USc2Na2Se6 [#12] by hybrid DFT (HSE06) → theoretical smallest direct band-gap energy E<sub>g</sub>,dir 2.38 eV
UPu<sub>2</sub>N<sub>4</sub> [Pbam] by hybrid DFT (HSE06) → theoretical smallest direct band-gap energy E<sub>g</sub>,dir 1.17 eV
RbDy(SeO4)2 [P-3] by hybrid DFT (HSE06) (remark: 4f levels left out) → theoretical smallest direct band-gap energy E<sub>g</sub>,dir 6.16 eV
ScAl<sub>3</sub>N<sub>4</sub> [Amm2] by hybrid DFT (HSE06) → theoretical smallest direct band-gap energy E<sub>g</sub>,dir 4.38 eV, theoretical density 3.32 g/cm3, energy relative to competing phases 203 meV atom⁻¹
OsOF<sub>5</sub> [Pna2<sub>1</sub>] by hybrid DFT (HSE06) → theoretical smallest direct band-gap energy E<sub>g</sub>,dir 2.83 eV
Na<sub>4</sub>ZnTeO<sub>6</sub> [C2] by hybrid DFT (HSE06) → theoretical smallest direct band-gap energy E<sub>g</sub>,dir 4.11 eV
CdPt<sub>3</sub>O<sub>6</sub> [Cmmm] by r2SCAN+U → theoretical smallest direct band-gap energy E<sub>g</sub>,dir 0.43 eV
SrZnF<sub>4</sub> [I4/mcm] by hybrid DFT (HSE06) → theoretical smallest direct band-gap energy E<sub>g</sub>,dir 7.06 eV, theoretical band gap with SOC 6.89 eV